Formula	Symmetry	Functional	Result
Fe2O(CO3)2	No. 150	r2SCAN+U shifted to the HSE06 gap	static refractive index n(0) 1.58; ε∞ 2.51; RI at 589 nm 1.62; optical birefringence (λ → ∞) 0.051; birefringence value (Δn) at λ = 589 nm 0.069; reciprocal dispersive power 21
NdOsH5	Cmcm	r2SCAN shifted to the HSE06 gap	static refractive index n(0) 2.69; ε∞ 7.23; RI at 589 nm 2.93; optical birefringence (λ → ∞) 0.252; birefringence value (Δn) at λ = 589 nm 0.509; threshold energy for direct absorption of 1 per micrometer 2.55 eV
Na2WS4	No. 121	r2SCAN+rVV10 shifted to the HSE06 gap	static refractive index n(0) 2.33; ε∞ 5.44; RI at 589 nm 2.70; optical birefringence (λ → ∞) 0.003; birefringence value (Δn) at λ = 589 nm 0.045; threshold energy for direct absorption of 1 per micrometer 2.16 eV
CuZnPu2O8	No. 65	r2SCAN shifted to the HSE06 gap	static refractive index n(0) 2.61; ε∞ 6.79; RI at 589 nm 3.03; optical birefringence (λ → ∞) 0.681; birefringence value (Δn) at λ = 589 nm 1.258; threshold energy for direct absorption of 1 per micrometer 2.32 eV
CeSeF	No. 129	r2SCAN shifted to the HSE06 gap	static refractive index n(0) 2.38; ε∞ 5.64; RI at 589 nm 2.56; optical birefringence (λ → ∞) 0.223; birefringence value (Δn) at λ = 589 nm 0.408; threshold energy for direct absorption of 1 per micrometer 1.91 eV
BaCe(PO4)2	No. 5	r2SCAN shifted to the HSE06 gap	static refractive index n(0) 1.86; ε∞ 3.46; RI at 589 nm 1.95; optical birefringence (λ → ∞) 0.107; birefringence value (Δn) at λ = 589 nm 0.125; reciprocal dispersive power 10
MgHgSe2	No. 8	r2SCAN+rVV10 shifted to the HSE06 gap	static refractive index n(0) 2.54; ε∞ 6.44; RI at 589 nm 2.82; optical birefringence (λ → ∞) 0.044; birefringence value (Δn) at λ = 589 nm 0.075; threshold energy for direct absorption of 1 per micrometer 1.59 eV
ZnFe(O2)F5	No. 74	r2SCAN+U shifted to the HSE06 gap	static refractive index n(0) 1.50; ε∞ 2.24; RI at 589 nm 1.51; optical birefringence (λ → ∞) 0.044; birefringence value (Δn) at λ = 589 nm 0.045; reciprocal dispersive power 43